Computed values

According to DFT-r2SCAN, MoSi8W3 (Cmmm) has a unit cell volume of 322.1 Å³ and a number of atoms in the cell of 24.
At the DFT-r2SCAN level, D022 Al3V shows a cell volume of 115.5 Å³, a number of formula units Z of 2 and a volume per atom of 14.44 Å³.
According to r2SCAN+SOC, Zr3TaN4 (Pmm2) has a unit cell volume (8 atoms) of 93.02 Å³.
At the MEAM (force field) level, Co3Pt (I4/mmm) shows a unit cell volume of 200.7 Å³, a number of atoms in the cell of 16 and a volume per atom of 12.54 Å³.
According to rev-vdW-DF2, Mg2TiS4 (Imma) has a unit cell volume (Z = 4) of 566.7 Å³ and a volume per atom of 20.24 Å³.
At the DFT-PBEsol level, MoTi3 (I4/mmm) shows a unit cell volume (Z = 2) of 127.6 Å³ and a volume per atom of 15.95 Å³.
According to AM05, CdSeSn2Te2 (P3m1) has a cell volume of 169.4 Å³ and a number of formula units Z of 1.
According to DFT (LDA), marcasite P2Ru has a unit cell volume (Z = 2) of 85.32 Å³.
At the PET-OMAD-S (machine-learned potential) level, O2Ti (Pnma) shows a volume of the unit cell (Z = 4) of 198.0 Å³.
According to DFT-PBEsol, BiLuO6Ra2 (Fm-3m) has a unit-cell volume of 630.7 Å³ and a number of formula units Z of 4.
At the MACE-MPA-0 (machine-learned potential) level, HfMoN2 (P-6) shows a conventional cell volume (Z = 3) of 143.0 Å³ and a volume per atom of 11.92 Å³.
According to DFT-r2SCAN, Ca5Ir19P12 (P-62m) has a conventional cell volume (36 atoms) of 544.3 Å³.
According to PET-OMat-S (machine-learned potential), Zr3TaSi8 (C222) has a unit-cell volume of 387.5 Å³ and a number of formula units Z of 2.
At the DFT-r2SCAN level, Ge3In2N4 (P2_1/m) shows a unit cell volume (Z = 2) of 289.6 Å³.
At the r2SCAN+rVV10 level, Ta3Te5 (C2/m) shows a volume of the unit cell (128 atoms) of 3401 Å³ and a volume per atom of 26.57 Å³.
At the DFT-PBEsol level, fcc Pd shows a unit cell volume (4 atoms) of 58.78 Å³.
At the PET-OMat-S (machine-learned potential) level, Cd3S2Se4Sn3 (P-3m1) shows a volume of the conventional unit cell of 296.1 Å³ and a number of atoms in the cell of 12.
At the DFT-PBEsol level, β1-NiZn (P4/mmm) shows a unit cell volume (2 atoms) of 23.03 Å³ and a volume per atom of 11.52 Å³.
According to DFT-PBEsol, KLiO6Ta2 (R32) has a cell volume V (hexagonal axes) of 356.4 Å³ and a number of formula units Z of 3.
At the DFT-HSE06 level, Ho5Pt2Te2 (Cmcm) shows a unit cell volume of 939.6 Å³ and a number of formula units Z of 4.
At the optB88-vdW level, cubic BaF2 shows a unit cell volume of 245.7 Å³, a number of atoms in the cell of 12 and a volume per atom of 20.48 Å³.
At the DFT-r2SCAN level, Ag3F3K (C2/m) shows a unit cell volume (28 atoms) of 462.0 Å³.
According to HSE06+D3, BS (R3m) has a volume of the unit cell (hexagonal axes) of 157.9 Å³, a number of formula units Z of 6 and a volume per atom of 13.16 Å³.
According to DFT-r2SCAN, TiW (P4_2/mmc) has a unit cell volume of 128.7 Å³ and a number of atoms in the cell of 8.
According to PBE+D3, O3SnZn (C2/m) has a unit cell volume of 263.5 Å³, a number of formula units Z of 4 and a volume per atom of 13.18 Å³.
According to PET-OMAD-S (machine-learned potential), Ge3SiSn4 (R3m) has a unit-cell volume (hexagonal axes) of 674.4 Å³ and a number of atoms in the cell of 24.
According to DFT-r2SCAN, PtCuAsS2 (Cmc21) has a cell volume V of 350.0 Å³ and a number of formula units Z of 4.
At the PET-MAD-S 1.6 (machine-learned potential) level, GeOs (P2_13) shows a volume of the conventional unit cell (8 atoms) of 118.5 Å³.
At the SevenNet-l3i5 (machine-learned potential) level, Cs2SBr3I3 (R3m) shows a cell volume (hexagonal axes, Z = 3) of 1153 Å³ and a volume per atom of 42.71 Å³.
At the r2SCAN+rVV10 level, NaGe2As2 (R-3m) shows a conventional cell volume (hexagonal axes) of 325.1 Å³ and a number of formula units Z of 3.
At the r2SCAN+rVV10 level, CdSnTe2 (R-3m) shows a unit cell volume (hexagonal axes) of 708.4 Å³ and a number of atoms in the cell of 24.
According to PET-OMat-S (machine-learned potential), zeta′-Au5Sn has a unit cell volume (hexagonal axes, 18 atoms) of 340.1 Å³ and a volume per atom of 18.90 Å³.